DFT results

Q: What does r2SCAN give for Zr2PdCu in Amm2?
A: The energy above hull is 34 meV/atom, the cohesive energy is 5.24 eV/atom, the states at Fermi level is 0.73 per eV per atom, the unenhanced Sommerfeld coefficient is 6.84 mJ/(mol K²) and the density is 7.98 g/cm³.

Q: What does r2SCAN give for Be2Mn3Si4 in C2/c?
A: The energy above hull is 47 meV/atom, the cohesive energy is 4.23 eV/atom, the states at Fermi level is 0.15 per eV per atom, the unenhanced Sommerfeld coefficient is 3.15 mJ/(mol K²) and the density is 5.22 g/cm³.